DFT results

crystal, symmetry, theory, mean atomic volume [Å^3/atom]
Rb2KInCl6, P2_1/c, r2SCAN+rVV10, 30.4
Au4SnSb3, Pm-3m, DFT (r2SCAN), 23.1